Simulation summary

Ac3Ni2MnO9 (space group P-3m1) / r2SCAN+U / total magnetic moment: 6.0 μB/formula unit
MgNi2Pd9Te2 (magnesium nickel palladium telluride) (space group Pm) / DFT (r2SCAN) (remark: the magnetic order is undecided) / net magnetic moment: 2.83 μB per formula unit
intermetallic Ni4Pt4Cu (space group I4/mmm) / AM05 / net moment: 3.89 μB/formula unit
Nb4Ga2C (niobium gallium carbide) (space group Fd-3m) / DFT (r2SCAN) / total spin moment: 0.00 μB per formula unit
intermetallic VFeNi6 (space group Fm-3m) / DFT-PBEsol / magnetic moment: 4.90 μB per formula unit
intermetallic Ru2CoNi2Al3 (space group R3m) / DFT-PBEsol (remark: another spin order may be lower) / net magnetic moment: 2.46 μB/formula unit
Ba(N3)I (space group P4/nmm) / DFT (r2SCAN) / net moment: 0.00 μB/formula unit
intermetallic VFeRh14 (space group P4/mmm) / DFT (r2SCAN) / magnetic moment: 0.00 μB/formula unit